Q: What does HSE06 give for SrCaSn2O6 (Pmmn)?
A: The heat of formation is -2.23 eV atom⁻¹.

Q: What does r²SCAN give for mu-Nb6Co7 (R-3m)?
A: The heat of formation is -0.08 eV atom⁻¹.

Q: What does r²SCAN give for SrMg2Zn3 (Cmmm)?
A: The heat of formation is -0.19 eV atom⁻¹.

Task: estimate the SevenNet-0 (machine-learned potential) result for Pt2FeNi2Si2 (C2/m).
Answer: heat of formation -0.50 eV atom⁻¹

Task: estimate the r²SCAN result for Nb6SnBi (Pm-3).
Answer: heat of formation -0.14 eV atom⁻¹

Task: estimate the HSE06 result for SrBi2O6 (P-31m).
Answer: heat of formation -1.31 eV atom⁻¹

Q: What does MACE-MPA-0 (machine-learned potential) give for Al3BiSb2O6 (C2/m)?
A: The heat of formation is -2.05 eV atom⁻¹.

Task: estimate the GGA-PBEsol result for Hf2Ta3Si4 (P2_1/c).
Answer: heat of formation -0.83 eV atom⁻¹

Q: What does r²SCAN give for La23Mg4Ni7 (P6_3mc)?
A: The heat of formation is -0.18 eV atom⁻¹.

Task: estimate the r²SCAN result for Na3Cr2TiSe6 (C2/m).
Answer: heat of formation -1.19 eV atom⁻¹

Q: What does r²SCAN+rVV10 give for Cu2HgBe2O6 (P1)?
A: The heat of formation is -1.36 eV atom⁻¹.

Task: estimate the r²SCAN result for TaPCl (Cm) (remark: doubtful: it includes the strain energy of another functional's geometry).
Answer: heat of formation -0.70 eV atom⁻¹